Computed values

* RhGaO3 (space group R-3, rhombohedral), (10-14) surface, outermost layer O, subsurface 2 O, from the bulk band edges: DFT-HSE06 surface electron affinity 4.20 eV
* MnFe(PO4)2 (space group Pmn21), (100) surface, ending in 2 O over MnFeP2O4, from the bulk band edges: r²SCAN+U surface electron affinity 6.62 eV
* ordered Mg0.75Zn0.25O (space group Cmmm, orthorhombic), (201) surface, outermost layer Mg3ZnO4, subsurface Mg3ZnO4, from the bulk band edges: DFT-r2SCAN surface electron affinity 1.11 eV
* Zr3(AsO4)4(O2)2 (space group P-1), (010) surface, ending in O over O and O, from the bulk band edges: DFT-HSE06 surface electron affinity 6.43 eV